Calculated properties

Task: estimate the GGA-PBE result for In₁₂Ag₄Fe₇Ho₂ (Cmmm).
Answer: unit cell volume 1034 Å³ and number of formula units Z 2